With rev-vdW-DF2, we obtain for sodium strontium fluoride (NaSr3F6) [R-3m, no. 166] an average volume per atom of 19 Å³ per atom.